First-principles data

crystal	space group	case	method	remark	result
HfTiSi	No. 46	-	PBEsol	-	mean density of states in a window of roughly ±0.2 eV centred on EF 0.479 states/eV per atom; polycrystalline shear modulus in the Voigt-Reuss-Hill approximation 102.1 GPa; Young's modulus E in the Hill approximation 248.7 GPa; Drude ħω_p (rms average over x, y and z) 3.179 eV; mean ρ0 × λ over crystal directions 18.87 10⁻¹⁶ Ω m²; energy difference ΔE with respect to the P-62m phase 73.25 meV per atom
CuTi2Te4	No. 12	-	WC	-	mean density of states in a window of roughly ±0.2 eV centred on EF 0.781 states/eV per atom
CoSe	-	free-standing 2D crystal, 2L, parallel orientation, Se eclipsing Se	r2SCAN	-	mean density of states in a window of roughly ±0.2 eV centred on EF 0.857 states/eV per atom
1T-NbSe2	P-3m1	-0.75% uniaxial strain along [1-100]	r2SCAN+D3(BJ)	-	mean density of states in a window of roughly ±0.2 eV centred on EF 0.587 states/eV per atom; ⟨vF⟩ 4.633 10⁵ m/s; E(ε) − E(0) 0.565 meV per atom; uniaxial stress (tension positive) -0.883 GPa
AgNi2VS4	No. 111	-1% equibiaxial strain in (001)	LDA	doubtful: the smearing may have much effect on the result	mean density of states in a window of roughly ±0.2 eV centred on EF 1.182 states/eV per atom; maximum local spin moment 0.000 μ_B
AuAgIn	No. 216	-	LDA+SOC	-	mean density of states in a window of roughly ±0.2 eV centred on EF 0.405 states/eV per atom
WMo5N3	No. 156	+3% biaxial strain in (0001), no Poisson relaxation	r2SCAN	-	mean density of states in a window of roughly ±0.2 eV centred on EF 0.586 states/eV per atom; E(ε) − E(0) 47.24 meV per atom; mean biaxial stress (tension positive) 19.59 GPa
In4N3As	No. 6	using the In4N3P cell parameters	r2SCAN+SOC	-	mean density of states in a window of roughly ±0.2 eV centred on EF 0.075 states/eV per atom
GeSbTe3	R3m	-0.8% uniaxial strain along [1-100]	optB88-vdW	-	mean density of states in a window of roughly ±0.2 eV centred on EF 0.578 states/eV per atom; E(ε) − E(0) 0.203 meV per atom; uniaxial stress (tension positive) -0.300 GPa
ordered Zr0.5Ti0.5B2	No. 191	(11-20) facet, 9.3 Å slab	HSE12s	-	mean density of states in a window of roughly ±0.2 eV centred on EF 0.339 states/eV per atom
La3FeBi	No. 160	+2% biaxial strain in (0001), no Poisson relaxation	PBEsol	-	mean density of states in a window of roughly ±0.2 eV centred on EF 0.885 states/eV per atom; E(ε) − E(0) 9.135 meV per atom; mean biaxial stress (tension positive) 2.457 GPa
TiV2MoSe6	No. 146	-	PBEsol	doubtful	mean density of states in a window of roughly ±0.2 eV centred on EF 0.646 states/eV per atom; degree of spin polarisation around EF 34.63 %; maximum local spin moment 1.367 μ_B
rock-salt HgSe	Fm-3m	-	LDA	-	mean density of states in a window of roughly ±0.2 eV centred on EF 0.497 states/eV per atom; ⟨vF⟩ 7.499 10⁵ m/s; energy difference ΔE with respect to the P63/mmc phase -50.32 meV per atom
PbGeAs2	No. 122	using the CdGeAs2 cell parameters	WC	-	mean density of states in a window of roughly ±0.2 eV centred on EF 0.449 states/eV per atom
ordered In1.5Ga0.5S2Te	No. 8	P = 6 GPa	r2SCAN	doubtful: the average over energy may be far from the value at the Fermi level itself, and can even change the other way	mean density of states in a window of roughly ±0.2 eV centred on EF 0.054 states/eV per atom
MgInAl	P4/nmm	(100) surface, 6.2 Å film	PBEsol	doubtful	mean density of states in a window of roughly ±0.2 eV centred on EF 0.442 states/eV per atom